DFT results

Calculations on Li3MoBr8 (P2) with r2SCAN+U+rVV10 yield an energy above hull of 104 meV/atom, a states at Fermi level of 0.41 per eV per atom, an unenhanced Sommerfeld coefficient of 11.6 mJ/(mol K²) and a density of 4.09 g/cm³. With PBEsol+DMFT, we obtain for Co6Ga5Al (Cmmm) an electronic heat capacity coefficient γ of 21.24 mJ/(mol K²). With r2SCAN+U+rVV10, we obtain for CsMnI3 (P63/mmc) an isochoric heat capacity (50 K) of 85.5 J/(mol K), an isochoric heat capacity (100 K) of 111.0 J/(mol K), an isochoric heat capacity (200 K) of 121.0 J/(mol K), an isochoric heat capacity (298 K) of 123.0 J/(mol K), an isochoric heat capacity (600 K) of 124.5 J/(mol K) and an isochoric heat capacity (1000 K) of 124.5 J/(mol K). Calculations on Hf4TiAl3 (Fmmm) with PBEsol+DMFT yield an electronic heat capacity coefficient γ of 27.552 mJ/(mol K²). Calculations on HfCuP2 (P4/nmm) with r2SCAN yield an energy above hull of 68 meV/atom, a cohesive energy of 5.02 eV/atom, a states at Fermi level of 0.30 per eV per atom, an unenhanced Sommerfeld coefficient of 2.84 mJ/(mol K²), a density of 8.54 g/cm³ and a formation energy with spin-orbit coupling of -0.755 eV/atom. With r2SCAN, we obtain for La2Co3RuAs4 (P-4m2) an energy above hull of 116 meV/atom, a cohesive energy of 4.74 eV/atom, a states at Fermi level of 0.52 per eV per atom, an unenhanced Sommerfeld coefficient of 12.3 mJ/(mol K²) and a density of 8.36 g/cm³. With PBEsol+DMFT, we obtain for TiWSi2C4 (P3m1) an electronic heat capacity coefficient γ of 7.072 mJ/(mol K²). With r2SCAN+U, we obtain for K2MnF6 (Fm-3m) an isochoric heat capacity (50 K) of 58.5 J/(mol K), an isochoric heat capacity (100 K) of 108.0 J/(mol K), an isochoric heat capacity (200 K) of 162.0 J/(mol K), an isochoric heat capacity (298 K) of 188.1 J/(mol K), an isochoric heat capacity (600 K) of 213.3 J/(mol K) and an isochoric heat capacity (1000 K) of 220.5 J/(mol K). With PBEsol+DMFT, we obtain for Ru4FeAl3 (P4/mmm) (-0.75% axial strain in the [001] direction) an electronic heat capacity coefficient γ of 23.440 mJ/(mol K²). Calculations on Hf2Pd9Pt (P4/mmm) with r2SCAN yield an energy above hull of 53 meV/atom, a cohesive energy of 5.22 eV/atom, a states at Fermi level of 0.53 per eV per atom, an unenhanced Sommerfeld coefficient of 14.9 mJ/(mol K²), a density of 13.42 g/cm³ and a formation energy with spin-orbit coupling of -0.612 eV/atom. With r2SCAN, we obtain for Ca5N2S2 (C2/m) an isochoric heat capacity (50 K) of 34.2 J/(mol K), an isochoric heat capacity (100 K) of 103.5 J/(mol K), an isochoric heat capacity (200 K) of 174.6 J/(mol K), an isochoric heat capacity (298 K) of 198.9 J/(mol K), an isochoric heat capacity (600 K) of 217.8 J/(mol K) and an isochoric heat capacity (1000 K) of 222.3 J/(mol K). Calculations on CrMn2Fe4 (P1) with r2SCAN yield an energy above hull of 85 meV/atom, a cohesive energy of 4.00 eV/atom, a states at Fermi level of 0.54 per eV per atom, an unenhanced Sommerfeld coefficient of 8.96 mJ/(mol K²) and a density of 7.36 g/cm³. Calculations on Ti3Nb3Au (P-1) with r2SCAN yield an energy above hull of 104 meV/atom, a cohesive energy of 5.37 eV/atom, a states at Fermi level of 1.03 per eV per atom, an unenhanced Sommerfeld coefficient of 17.01 mJ/(mol K²), a density of 8.51 g/cm³ and a formation energy with spin-orbit coupling of -0.133 eV/atom. Calculations on Ca2Rh3PdAs4 (P-4m2) with r2SCAN yield an energy above hull of 63 meV/atom, a cohesive energy of 4.42 eV/atom, a states at Fermi level of 0.58 per eV per atom, an unenhanced Sommerfeld coefficient of 13.6 mJ/(mol K²) and a density of 7.23 g/cm³. Calculations on Ca2Pd4Sn3Ge (P-4m2) with r2SCAN yield an energy above hull of 45 meV/atom, a cohesive energy of 4.09 eV/atom, a states at Fermi level of 0.43 per eV per atom, an unenhanced Sommerfeld coefficient of 10.1 mJ/(mol K²), a density of 7.21 g/cm³ and a formation energy with spin-orbit coupling of -0.664 eV/atom. Calculations on Hf2Ti2N3 (C2/m) with r2SCAN yield an energy above hull of 0.0 meV/atom, a cohesive energy of 6.95 eV/atom, a states at Fermi level of 0.42 per eV per atom, an unenhanced Sommerfeld coefficient of 7.00 mJ/(mol K²), a density of 9.78 g/cm³ and a formation energy with spin-orbit coupling of -1.743 eV/atom.